Calculated properties

With rev-vdW-DF2, we obtain for orthorhombic MgCuO2 (space group Cmme) (+3% [010] uniaxial strain, lateral dimensions fixed) a density of states within about 0.2 eV of the Fermi level of 0.257 states/eV per atom.

Calculations on trigonal ordered Sn0.5Ge1.5C (space group P3m1) (+0.8% isotropic strain within the (0001) plane) with PBEsol+D3 yield a density of states within about 0.2 eV of the Fermi level of 0.111 states/eV per atom.

With MGGAC, we obtain for a (100) film of W5Mo4 (about 9 Å thick, with Ta for the outermost W) (remark: doubtful) a density of states within about 0.2 eV of the Fermi level of 0.716 states/eV per atom.

With GGA-PBEsol, we obtain for tetragonal BaIrGe (space group P4/nmm) a density of states within about 0.2 eV of the Fermi level of 0.753 states/eV per atom, a shear modulus (Hill average) of 20.20 GPa, a Young's modulus (Hill average) of 48.06 GPa, an elastic constant C11 of 114.0 GPa, an elastic constant C12 of 34.13 GPa and an elastic constant C13 of 11.98 GPa.

Calculations on trigonal YScAu2Si2 (space group P3m1) (under 4 GPa) with DFT-LDA yield a density of states within about 0.2 eV of the Fermi level of 0.421 states/eV per atom.

With HSE, we obtain for TaPd6Zn (space group P4/mmm) (at 12 GPa) (remark: doubtful) a density of states within about 0.2 eV of the Fermi level of 0.233 states/eV per atom.

Calculations on quaternary Heusler CrFeCoGe (space group F-43m) with MGGAC (remark: doubtful) yield a density of states within about 0.2 eV of the Fermi level of 0.583 states/eV per atom, a mean Fermi velocity of 2.824 10⁵ m/s, a spin polarisation near the Fermi level of 47.13 % and a largest spin moment on one atom of 2.859 μB.

With HSE, we obtain for HfZrMoGa (space group P4mm) a density of states within about 0.2 eV of the Fermi level of 0.460 states/eV per atom and a mean Fermi velocity of 5.032 10⁵ m/s.

With GGA-PBEsol, we obtain for InBiO2 (space group P63/mmc) (-3.6% biaxial strain in the (11-20) plane, other dimensions held) a density of states within about 0.2 eV of the Fermi level of 0.142 states/eV per atom, an energy relative to the unstrained cell of 43.44 meV/atom and a mean in-plane stress, positive in tension of -12.65 GPa.

With r²SCAN, we obtain for a (10-11)-oriented rhombohedral IrPt surface (space group R-3m) (9.5 Å thick film) a density of states within about 0.2 eV of the Fermi level of 1.350 states/eV per atom.

Calculations on tetragonal ZrGaAl2 (space group I4/mmm) with MS1 yield a density of states within about 0.2 eV of the Fermi level of 0.304 states/eV per atom and a mean Fermi velocity of 6.895 10⁵ m/s.

With HSEsol, we obtain for rhombohedral Fe5Co2Ni (space group R3m) (+3.6% isotropic strain within the (0001) plane) a density of states within about 0.2 eV of the Fermi level of 0.213 states/eV per atom, a spin polarisation near the Fermi level of 8.86 % and a largest spin moment on one atom of 3.296 μB.

Calculations on rhombohedral Nb2W5 (space group R-3m) with WC yield a density of states within about 0.2 eV of the Fermi level of 0.419 states/eV per atom.

Calculations on tetragonal CuFeS2 (space group P-4m2) with MS0 (remark: doubtful) yield a density of states within about 0.2 eV of the Fermi level of 0.649 states/eV per atom and a mean Fermi velocity of 3.062 10⁵ m/s.

Calculations on a (11-20)-oriented hexagonal TiPd2In surface (space group P63/mmc) (8.7 Å thick film) with GGA-PBEsol yield a density of states within about 0.2 eV of the Fermi level of 0.783 states/eV per atom.

Calculations on cubic AuAgIn (space group F-43m) with HSE yield a density of states within about 0.2 eV of the Fermi level of 0.341 states/eV per atom and a mean Fermi velocity of 12.90 10⁵ m/s.

Calculations on tetragonal ZrCo3Al2 (space group P4/mmm) with DFT-LDA yield a density of states within about 0.2 eV of the Fermi level of 0.588 states/eV per atom.

Calculations on monoclinic HfSnSe2Te2 (space group Cm) with vdW-DF-cx yield a density of states within about 0.2 eV of the Fermi level of 0.253 states/eV per atom.

Calculations on tetragonal Co5PtCu (space group I4mm) with GGA-PBEsol yield a density of states within about 0.2 eV of the Fermi level of 1.009 states/eV per atom, a spin polarisation near the Fermi level of -66.85 % and a largest spin moment on one atom of 1.706 μB.

Calculations on tetragonal ZrHfCN (space group I-4m2) with HSE yield a density of states within about 0.2 eV of the Fermi level of 0.177 states/eV per atom.

Calculations on tetragonal CaFe2C2 (space group I4/mmm) (under 6 GPa) with HSE yield a density of states within about 0.2 eV of the Fermi level of 0.254 states/eV per atom.

Calculations on KSrPdAg (space group Amm2) with HSE03 yield a density of states within about 0.2 eV of the Fermi level of 0.265 states/eV per atom and a mean Fermi velocity of 4.362 10⁵ m/s.

With HSE, we obtain for tetragonal YZrAs (space group P4/nmm) a density of states within about 0.2 eV of the Fermi level of 0.714 states/eV per atom, a shear modulus (Hill average) of 57.31 GPa, a Young's modulus (Hill average) of 144.2 GPa, an elastic constant C11 of 146.4 GPa, an elastic constant C12 of 90.72 GPa and an elastic constant C13 of 56.19 GPa.

Calculations on CuSi (space group F-43m) with PBEsol+D3(BJ) yield a density of states within about 0.2 eV of the Fermi level of 0.590 states/eV per atom, a mean Fermi velocity of 9.200 10⁵ m/s and an energy relative to the Immm structure of 754.4 meV/atom.

Calculations on tetragonal FeIn (space group P4/mmm) with AM05 yield a density of states within about 0.2 eV of the Fermi level of 1.282 states/eV per atom, a mean Fermi velocity of 3.025 10⁵ m/s, a spin polarisation near the Fermi level of -70.75 % and a largest spin moment on one atom of 2.090 μB.

With revTPSS, we obtain for Fe5Ge (space group P-3m1) a density of states within about 0.2 eV of the Fermi level of 0.800 states/eV per atom, a spin polarisation near the Fermi level of -30.77 % and a largest spin moment on one atom of 2.488 μB.

With rVV10, we obtain for trigonal TaW2S2Se4 (space group P3m1) (under 4 GPa) a density of states within about 0.2 eV of the Fermi level of 0.336 states/eV per atom.

Calculations on orthorhombic Hf2CuNi (space group Amm2) with r²SCAN yield a density of states within about 0.2 eV of the Fermi level of 0.894 states/eV per atom, a mean Fermi velocity of 2.394 10⁵ m/s, a Drude plasma energy (mean over directions) of 2.841 eV and a resistivity times mean free path, ρλ (mean over directions) of 17.20 10⁻¹⁶ Ω m².

Calculations on Au4In3Sn2Sb (space group P3m1) with DFT-LDA yield a density of states within about 0.2 eV of the Fermi level of 0.358 states/eV per atom.

Calculations on a (10-10)-oriented hexagonal Ti3In3Al2 surface (space group P-62m) (19.2 Å thick film) with HSE12s yield a density of states within about 0.2 eV of the Fermi level of 0.388 states/eV per atom.

With GGA-PBEsol, we obtain for ε-Ti2N (space group P42/mnm) ([110] axis strained uniaxially by -0.75%) a density of states within about 0.2 eV of the Fermi level of 0.481 states/eV per atom, an energy relative to the unstrained cell of 0.859 meV/atom and a uniaxial stress, positive in tension of -3.022 GPa.

Calculations on delafossite PdCoO2 (space group R-3m) (ε_biax = +2.4% in the (0001) plane, all other strains zero) with r²SCAN yield a density of states within about 0.2 eV of the Fermi level of 0.137 states/eV per atom, an energy relative to the unstrained cell of 16.60 meV/atom and a mean in-plane stress, positive in tension of 10.23 GPa.